Computed values

LaOBr on BiTeCl
functional: HSE06 with r2SCAN's spin-orbit shift
theoretical energy gap of the top layer: 5.54 eV